Simulation summary

Electrons in Y2TiMoO8 (I-4) was studied in HSE06 + spin-orbit coupling, where its largest ratio of power factor to scattering time at 300 K equals 10 ×10¹⁰ W/(m K² s), its largest ratio of power factor to scattering time at 600 K equals 15 ×10¹⁰ W/(m K² s) and its largest ratio of power factor to scattering time at 900 K equals 16 ×10¹⁰ W/(m K² s).